| Formula | Symmetry | Functional | Result |
|---|---|---|---|
| orthorhombic Sc2ZrZn2 | Cmcm, #63 | DFT (r2SCAN) | conventional cell volume (Z = 4) 389.8 Å³; volume per atom 19.49 Å³ |
| YbNiBiF | P4/nmm | DFT (r2SCAN) | cell volume V 149.0 Å³; number of formula units Z 2 |
| monoclinic NaSn6Ge24TcTe32 | Cm, #8 | r²SCAN+rVV10 | volume of the unit cell (128 atoms) 3606 Å³ |
| monoclinic NbTe2 | - | r²SCAN+rVV10 | volume of the conventional unit cell (18 atoms) 479.5 Å³ |
| monoclinic BiSb3S3Te3 | Cm, #8 | PBE+D3(BJ) | cell volume 554.8 Å³; number of atoms in the cell 20; volume per atom 27.74 Å³ |
| orthorhombic ZrTiMo2Ge2 | Pmn21, #31 | DFT (r2SCAN) | unit-cell volume (12 atoms) 200.0 Å³ |
| orthorhombic LuTi2Al2Ga2 | Imm2, #44 | r²SCAN+SOC | unit cell volume (Z = 2) 243.9 Å³; volume per atom 17.42 Å³ |
| rhombohedral KYSTe | R3m, #160 | PET-OMat-S (machine-learned potential) | volume of the conventional unit cell (hexagonal axes, Z = 3) 369.5 Å³ |
| triclinic V3Mn2ReCo3Pt3 | P-1, #2 | MACE-MPA-0 (machine-learned potential) | unit cell volume (12 atoms) 157.9 Å³; volume per atom 13.16 Å³ |
| Co2Al2Pb | P-3m1 | PET-OMat-S (machine-learned potential) | unit-cell volume 79.13 Å³; number of atoms in the cell 5 |
| rock-salt TiN | Fm-3m | DFT (PBE) | unit-cell volume 76.68 Å³; number of formula units Z 4 |
| monoclinic K2TcBr6 | P21/c, #14 | r²SCAN+rVV10 | cell volume V (18 atoms) 544.7 Å³; volume per atom 30.26 Å³ |